triclinic MgZr(PO₄)₂·4H₂O (P1̄)
functional: DFT (r2SCAN)
Zr-site V_zz: -3.18 ×10²¹ V/m²
η of the EFG at Zr: 0.73
Zr quadrupolar coupling constant C_Q (absolute value): 13.5 MHz
max. NQR freq. (Zr): 3.74 MHz